DFT results

When Ba<sub>2</sub>ScSnTe<sub>5</sub> [Cmc2<sub>1</sub>, no. 36] is calculated with r2SCAN+rVV10, the Ba 5d projected DOS at the Fermi level (states/eV per Ba atom) is 0.071, the Sc 3d projected DOS at the Fermi level (states/eV per Sc atom) is 0.21, the Sn 5s projected DOS at the Fermi level (states/eV per Sn atom) is 0.51, the Sn 5p projected DOS at the Fermi level (states/eV per Sn atom) is 0.16, the Te 5s projected DOS at the Fermi level (states/eV per Te atom) is 0.010 and the Te 5p projected DOS at the Fermi level (states/eV per Te atom) is 0.28.